Calculated properties

We ran DFT (PBEsol) on monoclinic ordered GeSe0.5Te0.5 (Cm, monoclinic) and found that its volume of the conventional unit cell is 190.5 Å³, its number of atoms in the cell is 8 and its volume per atom is 23.81 Å³.

When orthorhombic AlAg2 (Cmcm, orthorhombic) is calculated with DFT (PBEsol), the volume of the conventional unit cell is 192.8 Å³ and the number of atoms in the cell is 12.

We ran HSE06+D3 on monoclinic CdZn3OHSe3Cl (P2_1/m, monoclinic) and found that its unit-cell volume is 400.0 Å³ and its number of formula units Z is 2.

We ran revTPSS on V4C3 (Cmmm) and found that its volume of the conventional unit cell (Z = 2) is 137.1 Å³ and its volume per atom is 9.790 Å³.

We ran DFT (PBEsol) on orthorhombic CuYSrSe3 (Cmcm, orthorhombic) and found that its unit cell volume is 563.5 Å³ and its number of atoms in the cell is 24.

We ran r2SCAN meta-GGA on trigonal Nb3K2RbO9 (P3m1, trigonal) and found that its conventional cell volume (Z = 1) is 198.5 Å³.

We ran r2SCAN meta-GGA on Mn24Ni5 (C2) and found that its conventional cell volume (Z = 2) is 775.5 Å³ and its volume per atom is 13.37 Å³.

We ran r2SCAN meta-GGA on hexagonal Fe9Ge2As (P6_3/mmc, hexagonal) and found that its volume of the conventional unit cell is 297.8 Å³, its number of atoms in the cell is 24 and its volume per atom is 12.41 Å³.

When tetragonal Pt2NCl (P4_2, tetragonal) is calculated with PET-OMat-S (machine-learned potential), the cell volume is 340.9 Å³ and the number of formula units Z is 4.

We ran r2SCAN+U on trigonal CrPtZnO3 (P3m1, trigonal) and found that its cell volume is 342.3 Å³, its number of atoms in the cell is 30 and its volume per atom is 11.41 Å³.

We ran DFT-LDA on monoclinic ordered Ca2Sn0.5Ge0.5S3 (C2/m, monoclinic) and found that its volume of the conventional unit cell (24 atoms) is 522.5 Å³.

When Ga6P2AsSb3 (P3m1) is calculated with PET-MAD-S 1.6 (machine-learned potential), the conventional cell volume is 298.5 Å³, the number of atoms in the cell is 12 and the volume per atom is 24.88 Å³.

When tetragonal Sn3CuLa (I4mm, tetragonal) is calculated with DFT (PBEsol), the cell volume V (10 atoms) is 244.3 Å³.

We ran mBEEF on trigonal Al2CuPt3 (P3m1, trigonal) and found that its volume of the conventional unit cell is 84.41 Å³ and its number of atoms in the cell is 6.

When In3Ga3PAs5 (R3) is calculated with rSCAN, the cell volume (hexagonal axes) is 904.8 Å³ and the number of formula units Z is 3.

We ran DFT (PBE) on B2 AlSc (Pm-3m, cubic) and found that its volume of the conventional unit cell (Z = 1) is 38.57 Å³ and its volume per atom is 19.29 Å³.